| Crystal | Symmetry | Method | Unit cell volume (Z = 1) [Å³] | Volume per atom [Å³] |
|---|---|---|---|---|
| Ti₂Ru₃In | P4/mmm, No. 123 | PET-MAD-S 1.6 (machine-learned potential) | 91.46 | 15.24 |